DFT results

TiW2CN2 in Amm2, No. 38 | PBEsol+DMFT | Sommerfeld parameter γ: 0.588 mJ/(mol K²)
amorphous C51Si31H18 at 2.512 g/cm³ | r2SCAN+rVV10 (remark: a learned potential made the glass) | phonon entropy Sph (T = 300 K): 0.966 k_B per atom | ZPE: 147 meV/atom
Sc10Sb3Te3 in P-62m, No. 189 | r2SCAN | hull distance: 64 meV/atom | cohesive energy Ec: 4.37 eV/atom | DOS at the Fermi level: 0.49 per eV per atom | band-structure Sommerfeld coefficient γ_band: 18.6 mJ/(mol K²) | density ρ: 5.45 g/cm³ | DFT+SOC formation energy: -0.947 eV/atom
Na4AgF5 in Immm, No. 71 | r2SCAN, harmonic | r²SCAN-calculated S_vib at 298 K: 284 J/(mol K) | highest optical phonon frequency at the Gamma point calculated with r2SCAN without LO/TO splitting: 368 cm-1 | wavenumber of the largest imaginary mode at the r²SCAN level (written as negative, 0 if absent): 0 cm-1 | softest optical mode frequency at the Γ point (r2SCAN, negative for an unstable mode): 66 cm-1 | first moment of the normalized r2SCAN phonon density of states: 207 cm-1 | E_ZPE (r2SCAN): 38.6 meV/atom
MgCoIrSn in F-43m, No. 216, on the lattice of MgRuIrSn | PBEsol+DMFT | Sommerfeld parameter γ: 13.824 mJ/(mol K²)
NaCd4As3 in R-3m, No. 166 | r2SCAN | hull distance: 0.0 meV/atom | cohesive energy Ec: 2.06 eV/atom | DOS at the Fermi level: 0.005 per eV per atom | band-structure Sommerfeld coefficient γ_band: 0.088 mJ/(mol K²) | density ρ: 5.90 g/cm³
Lu3Ir3Ga8 in Immm, No. 71 | r2SCAN | hull distance: 73 meV/atom | cohesive energy Ec: 4.77 eV/atom | DOS at the Fermi level: 0.41 per eV per atom | band-structure Sommerfeld coefficient γ_band: 13.6 mJ/(mol K²) | density ρ: 11.3 g/cm³ | DFT+SOC formation energy: -0.683 eV/atom
Sc4ON3 in Pm-3m, No. 221 | r2SCAN | hull distance: 12 meV/atom | cohesive energy Ec: 6.66 eV/atom | DOS at the Fermi level: 0.16 per eV per atom | band-structure Sommerfeld coefficient γ_band: 3.12 mJ/(mol K²) | density ρ: 4.40 g/cm³